Calculated properties

Ca₄ZnTa₃N₈ in R-3m, No. 166; r2SCAN meta-GGA; interband ε2 (3 eV): 5.9; interband ε2 (5 eV): 3.8
ScCoNiSi2 in I-4m2; r2SCAN meta-GGA; interband ε2 (3 eV): 13; interband ε2 (5 eV): 7.9
Sc₃NiRh in P2₁/m, No. 11; r2SCAN meta-GGA; interband ε2 (3 eV): 13; interband ε2 (5 eV): 6.8
Sc₂Pd₉In in P4/mmm, No. 123; r2SCAN meta-GGA; interband ε2 (3 eV): 12; interband ε2 (5 eV): 6.6
K₂Pd₃As in R-3m, No. 166; r2SCAN meta-GGA; interband ε2 (0.5 eV): 9.2; interband ε2 (0.75 eV): 26; interband ε2 (1 eV): 16; interband ε2 (1.25 eV): 10; interband ε2 (1.5 eV): 13; interband ε2 (2 eV): 10
Ti₂RhIr in Cmcm, No. 63; r2SCAN meta-GGA; interband ε2 (0.5 eV): 39; interband ε2 (0.75 eV): 44; interband ε2 (1 eV): 38; interband ε2 (1.25 eV): 34; interband ε2 (1.5 eV): 36; interband ε2 (2 eV): 24
FeCo₂Ni in Cmme, No. 67; r2SCAN meta-GGA; interband ε2 (3 eV): 17; interband ε2 (5 eV): 4.8
NbPt₉Ga₂ in P4/mmm, No. 123; r2SCAN meta-GGA; interband ε2 (0.5 eV): 23; interband ε2 (0.75 eV): 30; interband ε2 (1 eV): 35; interband ε2 (1.25 eV): 40; interband ε2 (1.5 eV): 36; interband ε2 (2 eV): 37